Computed values

r2SCAN with HSE06 band edges gives an interstitial Ti atom (Ti_i) in Si2CN4 (Aea2, #41) (atomic chemical potentials pinned by the products of host decomposition) a formation energy (E_F = E_g/2) of 4.66 eV.
r2SCAN with HSE06 band edges gives a Be dopant on a B site (Be_B) in Li2B6O9F2 (Cc, #9) (crystallographic site 4a located at 0.04, 0.37, 0.6) (remark: further charges may be stable) a zero-phonon line (ZPL) for electron capture at q = 0 of 5.03 eV, a relaxation energy for electron capture in charge state 0 of 2.42 eV, a mean phonon energy of the q → q − 1 electron-capture transition with q = 0 of 85 meV, a classical barrier for nonradiative electron capture in the 0 charge state of 0.71 eV, an emission maximum assuming radiative electron capture by a center of charge 0 of 2.61 eV and a free-to-bound emission linewidth at 300 K (electron capture in charge state 0) of 1.11 eV.
r2SCAN meta-GGA gives Ca2CuSn (P4/mmm) a product of resistivity and electron mean free path along the least favourable axis of 44.9 ×10⁻¹⁶ Ω m².
DFT (PBEsol) gives Hg2MgS3 (Cc, #9) (remark: doubtful: it relaxed to a cell whose proportions differ from the given one's by over 8%) a conduction-band effective mass of 0.09 m₀.
r2SCAN+rVV10 shifted to the HSE06 gap gives In8Te12S3 (C2/c) a calculated offset of the absorption onset above the band gap of 0.01 eV, a direct absorption edge (α = 10 μm⁻¹) of 1.76 eV, a direct contribution to the absorption coefficient at 589 nm of 41 per μm and a maximum theoretical PV efficiency for a 0.5-micrometer-thick absorber (direct absorption only) of 29.7 %.
HSE06 hybrid DFT gives Ga4CaBaO8 (Imm2, #44) a calculated minimum direct band gap of 4.89 eV and a calculated band gap in the presence of spin-orbit coupling of 4.89 eV.
r2SCAN meta-GGA gives Tl4HgCd3Cl4 (I-42m, #121) (+2.4% biaxial strain parallel to (001), zero out-of-plane strain) a mean nearest-neighbour distance of 3.056 Å, a shortest center-to-vertex distance in the Hg coordination polyhedron of 3.157 Å and a longest Hg–neighbour distance in the first coordination sphere of 3.157 Å.
HSE06 with spin–orbit coupling predicts that electrons in Na2[B(OH)4]Cl (P4/nmm) has a S (300 K, doping 1e+18 cm⁻³) of -402 μV/K, a S (300 K, doping 1e+19 cm⁻³) of -211 μV/K and a S (300 K, doping 1e+20 cm⁻³) of -67 μV/K.
r2SCAN+U+rVV10 shifted to the HSE06 gap gives K2NaMnCl6 (I4/m) a calculated offset of the absorption onset above the band gap of 0.18 eV, a direct absorption edge (α = 10 μm⁻¹) of 2.03 eV and a maximum theoretical PV efficiency for a 0.5-micrometer-thick absorber (direct absorption only) of 15.3 %.
r2SCAN with HSE06's shift gives melt-quenched amorphous Hf0.86Zr0.14OxNy (N/(N+O) = 0.12) (remark: a learned potential made the glass) a calculated Tauc bandgap E_g of 4.14 eV and a refractive index at 633 nm of 2.224.
r2SCAN with spin–orbit coupling gives electrons in the conduction band of MgSe2O5 (Pbcn, #60) a maximum PF/τ at 300 K of 4.9 ×10¹⁰ W/(m K² s), a maximum PF/τ at 600 K of 11 ×10¹⁰ W/(m K² s) and a maximum PF/τ at 900 K of 16 ×10¹⁰ W/(m K² s).
r2SCAN meta-GGA predicts that MgSc2YO (P4/mmm, #123) has an ε′(633 nm) of 0.97 and a dielectric loss factor ε″ at 633 nm wavelength of 17.